* double perovskite strontium yttrium niobate: DFT (r2SCAN) (remark: without LO-TO splitting) highest optical phonon frequency at Γ 780 cm-1
* Mn$_7$S$_2$Te$_5$ (R3m, No. 160): MACE-MPA-0 (machine-learned potential) (remark: without LO-TO splitting) highest optical phonon frequency at Γ 278 cm-1
* ordered Sc$_{0.5}$Ga$_{0.5}$N (P3m1, No. 156), -4.5% uniaxial strain along [1-100]: DFT (r2SCAN) (remark: without LO-TO splitting) highest optical phonon frequency at Γ 648 cm-1
* Co$_2$NiCu$_5$ (C2/m, No. 12): PET-OMat-S (machine-learned potential) (remark: without LO-TO splitting) highest optical phonon frequency at Γ 278 cm-1